Simulation summary

Task: estimate the r2SCAN+SOC result for Ru1 Ta2 Ti1 (I4/mmm).
Answer: density of states within about 0.2 eV of the Fermi level 0.625 states/eV per atom

Q: What does r²SCAN give for CuSn2 (Fm-3m) (remark: doubtful)?
A: The density of states within about 0.2 eV of the Fermi level is 0.448 states/eV per atom and the mean Fermi velocity is 11.48 10⁵ m/s.

Task: estimate the r²SCAN result for FePtNi4 (C2/m).
Answer: density of states within about 0.2 eV of the Fermi level 0.638 states/eV per atom, spin polarisation near the Fermi level -55.63 % and largest spin moment on one atom 3.147 μB

Q: What does HSE give for Ni1 Pd2 Ti1 (P4/mmm) (at 3 GPa)?
A: The density of states within about 0.2 eV of the Fermi level is 0.274 states/eV per atom and the mean Fermi velocity is 3.207 10⁵ m/s.

Task: estimate the WC result for B1 Ni1 Rh2 Y1 (P4/mmm) (+2% uniaxial strain along [100]).
Answer: density of states within about 0.2 eV of the Fermi level 0.066 states/eV per atom

Task: estimate the optB88-vdW result for Ag1 Pt5 Si1 (P4/mmm).
Answer: density of states within about 0.2 eV of the Fermi level 0.747 states/eV per atom, shear modulus (Hill average) 52.25 GPa, Young's modulus (Hill average) 143.7 GPa, elastic constant C11 245.1 GPa, elastic constant C12 195.1 GPa and elastic constant C13 152.6 GPa

Q: What does WC give for MgPtSn (F-43m)?
A: The density of states within about 0.2 eV of the Fermi level is 0.430 states/eV per atom and the mean Fermi velocity is 9.621 10⁵ m/s.

Q: What does mTASK give for Hg1 Ta8 (I4/mmm)?
A: The density of states within about 0.2 eV of the Fermi level is 0.678 states/eV per atom.